r²SCAN predicts that trigonal TcLu2Ba3O9 (space group P-3m1) has a quadrupole coupling size (Tc) of 36.2 MHz and a highest NQR line (Tc) of 6.03 MHz.

MS-B86bl predicts that rhombohedral GaCu2Ba (space group R-3m) has a formation energy of -0.24 eV/atom.

r²SCAN gives Pt9Zn2Ga (space group P4/mmm) a unscreened plasma energy of free electrons of 5.38 eV, a least unscreened plasma energy over polarisations of 4.81 eV, a sunlight absorbed by an opaque piece of 35 %, a daylight through a 10 nm film of 12 %, a width of hyperbolic range of 0.00 eV and a mean interband ε2 from 800 to 2500 nm of 33.

Boltzmann equation in r²SCAN gives ilmenite-type ZnGeO3 a share of the lattice thermal conductivity that is tunnelling between modes at 300 K by the Boltzmann equation in r2SCAN of 3.87 %, a ratio of the best direction's lattice thermal conductivity to the worst's at 300 K by the Boltzmann equation in r2SCAN of 1.49, a lattice thermal conductivity in r2SCAN at 300 K in the worst direction of 7.20 W/(m K), a mean width of the phonons, as a share of their frequency, at 300 K by the Boltzmann equation in r2SCAN of 1.80 % and a mean lattice thermal conductivity at 300 K by the Boltzmann equation in r2SCAN of 9.49 W/(m K).